Simulation summary

## Hf6CCl12 (R-3, No. 148)
r²SCAN results
total magnetization: 0.00 μB per formula unit

## tetragonal EuVO4 (I4_1/amd, No. 141)
HSE06 results
total magnetization: 6.0 μB per formula unit

## RbPtH (P4/mmm, No. 123)
r2SCAN+rVV10 results
total magnetization: 0.00 μB per formula unit

## Rb2PaUO6 (P4/mmm)
r²SCAN results
total magnetization: 0.00 μB per formula unit

## SnTa2O6 (Cm, No. 8)
HSEsol results
total magnetization: 0.00 μB per formula unit

## MnCrB4 (P6/mmm)
LDA results
total magnetization: 2.11 μB per formula unit

## L12 Ni3Au
r²SCAN results
remark: another spin order may be lower
total magnetization: 1.96 μB per formula unit

## TiSe5 (Cmcm, No. 63)
r2SCAN+rVV10 results
total magnetization: 0.00 μB per formula unit

## LiCaAlF6 (R3, No. 146)
HSE06 results
total magnetization: 0.00 μB per formula unit

## Y2CoNi4Ge3 (P-4m2)
mBEEF results
remark: doubtful; another spin order may be lower
total magnetization: 2.94 μB per formula unit

## NaCo2S4 (Pm)
r²SCAN results
total magnetization: 0.00 μB per formula unit

## CoPd3 (P4/nmm)
PBEsol results
remark: another spin order may be lower
total magnetization: 2.43 μB per formula unit